{"formula": "LiCu5I6", "sg": "C2", "xc": "r2SCAN with independent particles and HSE06's gap, at 589 nm", "birefringence at 589 nm, if that lies below the direct gap": 0.003, "refractive index at 589 nm, if that lies below the direct gap": 2.30}